DFT results

iron difluoride (space group No. 12) by r2SCAN+U => net moment 2.00 μB per formula unit
InAsO4 (space group P21/c) by r2SCAN+rVV10 => net magnetic moment 0.00 μB per formula unit
LuMnO3 (space group Pnma) by DFT-r2SCAN => total magnetic moment 0.00 μB/formula unit
TlAlS2 (space group I-42d) by DFT-r2SCAN => magnetic moment 0.00 μB/formula unit